DFT (r2SCAN) run on ScHfZrRh (space group P4mm, no. 99) finished: E above hull = 64 meV per atom, cohesive energy = 5.87 eV/atom, DOS at EF = 0.79 per eV per atom, band value of the electronic specific heat coefficient = 7.44 mJ/(mol K²), density ρ = 8.61 g cm⁻³, ΔEf with SOC = -0.487 eV/atom